FeSi-type AlPt, B_i by DFT (r2SCAN) => binding energy of a single interstitial B atom -2.37 eV, volume occupied by a single inserted B atom 9.9 Å³, net spin moment change of the simulation cell after inserting one boron atom 0.00 μB
alpha-Al2O3 [R-3c], interstitial B by DFT (r2SCAN) => binding energy of a single interstitial B atom -9.06 eV, volume occupied by a single inserted B atom 13.7 Å³, net spin moment change of the simulation cell after inserting one boron atom 1 μB